{"formula": "CdAgCu", "sg": "I4mm, No. 107", "xc": "SOGGA11", "unit-cell volume (6 atoms) [Å³]": 105.8, "volume per atom [Å³]": 17.63}
{"formula": "Zr3Rh2PdAlIn2", "sg": "Amm2", "xc": "DFT-PBEsol", "unit-cell volume [Å³]": 325.5, "number of formula units Z": 2}
{"formula": "Ga₇P₂Bi₄Sb", "sg": "R3m, No. 160", "xc": "PET-OMAD-S (machine-learned potential)", "unit-cell volume (hexagonal axes, Z = 3) [Å³]": 1159}
{"formula": "Zr2Sn2S5Se3", "sg": "P3m1", "xc": "r²SCAN+D3(BJ)", "unit-cell volume [Å³]": 286.9, "number of atoms in the cell": 12}
{"formula": "PbPo", "sg": "F-43m, No. 216", "xc": "SCAN+rVV10", "unit-cell volume (Z = 4) [Å³]": 384.0}
{"formula": "AgHBr₃", "sg": "P-1, No. 2", "xc": "r²SCAN+rVV10", "unit-cell volume (Z = 2) [Å³]": 243.9, "volume per atom [Å³]": 24.39}
{"formula": "NiMnI₂", "sg": "R3m, No. 160", "xc": "r²SCAN+rVV10", "unit-cell volume (hexagonal axes, Z = 3) [Å³]": 307.1}
{"formula": "AgSn₂As₃", "sg": "Cc, No. 9", "xc": "PET-OMat-S (machine-learned potential)", "unit-cell volume (Z = 4) [Å³]": 695.8, "volume per atom [Å³]": 28.99}
{"formula": "LiPd2", "sg": "Fd-3m", "xc": "DFT-PBEsol", "unit-cell volume (Z = 8) [Å³]": 388.1}
{"formula": "La₂Ni₂Sn", "sg": "P2/m, No. 10", "xc": "DFT-r2SCAN", "unit-cell volume (5 atoms) [Å³]": 114.2}
{"formula": "Rb₂NbCl₆", "sg": "Fm-3m, No. 225", "xc": "PET-MAD-S 1.6 (machine-learned potential)", "unit-cell volume [Å³]": 1026, "number of atoms in the cell": 36}
{"formula": "CaTiP2O8", "sg": "C2/m", "xc": "DFT-PBEsol", "unit-cell volume [Å³]": 292.6, "number of formula units Z": 2, "volume per atom [Å³]": 12.19}
{"formula": "NaTl₃U₂Te₆", "sg": "C2/m, No. 12", "xc": "r²SCAN+rVV10", "unit-cell volume [Å³]": 834.2, "number of formula units Z": 2, "volume per atom [Å³]": 34.76}
{"formula": "YF3", "sg": "Pmmn", "xc": "PET-OMAD-S (machine-learned potential)", "unit-cell volume (Z = 2) [Å³]": 92.28}
{"formula": "NiAlTe2", "sg": "P-3m1", "xc": "r²SCAN+rVV10", "unit-cell volume (8 atoms) [Å³]": 206.6, "volume per atom [Å³]": 25.82}
{"formula": "GaTaO₄", "sg": "P1, No. 1", "xc": "DFT-r2SCAN", "unit-cell volume [Å³]": 258.8, "number of formula units Z": 4}
{"formula": "rutile HfO2", "sg": "P42/mnm", "xc": "r²SCAN+rVV10", "unit-cell volume (6 atoms) [Å³]": 74.88, "volume per atom [Å³]": 12.48}
{"formula": "MgAu₃", "sg": "Pm-3m, No. 221", "xc": "DFT-PBEsol", "unit-cell volume (Z = 1) [Å³]": 68.48}
{"formula": "Li₂ZnAl", "sg": "Fm-3m, No. 225", "xc": "DFT-PBE", "unit-cell volume [Å³]": 242.2, "number of atoms in the cell": 16}
{"formula": "Sn3Si4C5Ge2", "sg": "Cm", "xc": "PET-OMat-S (machine-learned potential)", "unit-cell volume (28 atoms) [Å³]": 439.6}
{"formula": "CsScBr₂Cl", "sg": "P4/mmm, No. 123", "xc": "DFT-PBEsol", "unit-cell volume [Å³]": 145.2, "number of formula units Z": 1}
{"formula": "C₃Te₈", "sg": "P-1, No. 2", "xc": "rev-vdW-DF2", "unit-cell volume [Å³]": 628.6, "number of formula units Z": 2}
{"formula": "Al₂B₂PN₃", "sg": "Imm2, No. 44", "xc": "PBE+D3(BJ)", "unit-cell volume [Å³]": 370.7, "number of formula units Z": 4}
{"formula": "Li₅P", "sg": "R3m, No. 160", "xc": "DFT-r2SCAN", "unit-cell volume (hexagonal axes) [Å³]": 314.8, "number of atoms in the cell": 18, "volume per atom [Å³]": 17.49}